DFT results

Ca<sub>2</sub>FeCdSn<sub>2</sub> (space group P4/nmm, tetragonal) | r2SCAN | volume of the unit cell (Z = 2) 304.7 Å³
ReNi8 (space group I4/mmm) | MACE-MPA-0 (machine-learned potential) | volume of the unit cell 204.2 Å³ | number of formula units Z 2
NaCaFeO<sub>2</sub>F<sub>2</sub> (space group P4/nmm, tetragonal) | r2SCAN+U | volume of the unit cell 177.1 Å³ | number of formula units Z 2 | volume per atom 12.65 Å³
CrB-type LuGa | r2SCAN | volume of the unit cell (8 atoms) 175.8 Å³
Zr<sub>4</sub>O<sub>5</sub>N<sub>2</sub> (space group C2/c, monoclinic) | r2SCAN | volume of the unit cell 545.2 Å³ | number of formula units Z 4
wurtzite AlAs (space group P63mc) | GFN1-xTB (tight binding) | volume of the unit cell 86.75 Å³ | number of formula units Z 2 | volume per atom 21.69 Å³
NbVO<sub>2</sub>F<sub>6</sub> (space group Cm, monoclinic) | r2SCAN+rVV10 | volume of the unit cell (20 atoms) 246.2 Å³
RbCoMoCl<sub>6</sub> (space group C2, monoclinic) | r2SCAN+U+rVV10 | volume of the unit cell 509.9 Å³ | number of formula units Z 2
Ta2GaC (space group R3m) | PET-OMAD-S (machine-learned potential) | volume of the unit cell (hexagonal axes) 167.7 Å³ | number of formula units Z 3
Fe<sub>5</sub>Rh<sub>7</sub>Sn<sub>4</sub> (space group I222, orthorhombic) | PBE | volume of the unit cell 482.6 Å³ | number of atoms in the cell 32
AgMo (space group P4/nmm) | PBE | volume of the unit cell (Z = 2) 68.87 Å³
Hf<sub>2</sub>ZrVO<sub>8</sub> (space group Pmm2, orthorhombic) | PBE | volume of the unit cell (Z = 1) 130.7 Å³ | volume per atom 10.89 Å³
Fe<sub>2</sub>In<sub>3</sub>VO<sub>9</sub> (space group P6<sub>3</sub>mc, hexagonal) | r2SCAN+U | volume of the unit cell 355.8 Å³ | number of atoms in the cell 30
AgAlSeS (space group I2<sub>1</sub>2<sub>1</sub>2<sub>1</sub>, orthorhombic) | LDA | volume of the unit cell 347.3 Å³ | number of atoms in the cell 16
Sr12Si3GeO4 (space group Pm) | PET-OMat-S (machine-learned potential) | volume of the unit cell 523.7 Å³ | number of formula units Z 1
VRe (space group Pm-3m, cubic) | r2SCAN | volume of the unit cell 27.54 Å³ | number of atoms in the cell 2
DyPN2 (space group Pmmn) | r2SCAN | volume of the unit cell 123.7 Å³ | number of atoms in the cell 8
orthorhombic SnSe (space group Pnma, orthorhombic) | LDA | volume of the unit cell 204.5 Å³ | number of formula units Z 4
MgMnCl<sub>4</sub> (space group R-3m, rhombohedral) | r2SCAN+U+rVV10 | volume of the unit cell (hexagonal axes) 404.8 Å³ | number of formula units Z 3
SrMn<sub>2</sub>P<sub>2</sub> (space group P-3m1, trigonal) | r2SCAN+rVV10 (remark: doubtful: it relaxed to a cell whose proportions differ from the given one's by over 8%) | volume of the unit cell 109.2 Å³ | number of formula units Z 1
Ca<sub>4</sub>PCl<sub>5</sub> (space group C2/m, monoclinic) | PBEsol | volume of the unit cell 535.0 Å³ | number of atoms in the cell 20
MgHfN<sub>2</sub> (space group I-42d, tetragonal) | PET-OMat-S (machine-learned potential) | volume of the unit cell (Z = 4) 228.4 Å³ | volume per atom 14.27 Å³
Ta3Nb (space group Fm-3m) | PBEsol | volume of the unit cell (16 atoms) 282.0 Å³
Ca<sub>4</sub>As<sub>2</sub>ClBr (space group P2/m, monoclinic) | SevenNet-l3i5 (machine-learned potential) | volume of the unit cell 221.8 Å³ | number of formula units Z 1
TiTaRu2 (space group P4/mmm) | PBE | volume of the unit cell (Z = 1) 61.02 Å³
Cs2SnPbCl3Br3 (space group Pm) | PBE | volume of the unit cell 384.7 Å³ | number of atoms in the cell 10
Ba2NiNbO6 (space group R-3m) | r2SCAN+U | volume of the unit cell (hexagonal axes, Z = 6) 835.2 Å³ | volume per atom 13.92 Å³
La<sub>2</sub>BiAlO<sub>6</sub> (space group I4/m, tetragonal) | PET-OMat-S (machine-learned potential) | volume of the unit cell 278.8 Å³ | number of formula units Z 2
V<sub>2</sub>Ni (space group Fmmm, orthorhombic) | r2SCAN | volume of the unit cell (12 atoms) 145.6 Å³
Mg<sub>5</sub>Zn (space group P-62m, hexagonal) | PET-OMAD-S (machine-learned potential) | volume of the unit cell 123.3 Å³ | number of formula units Z 1 | volume per atom 20.55 Å³
W<sub>2</sub>Si<sub>3</sub>C<sub>5</sub> (space group P3m1, trigonal) | HSE06 | volume of the unit cell (Z = 1) 112.8 Å³
B2 RuAl | r2SCAN | volume of the unit cell (Z = 1) 26.52 Å³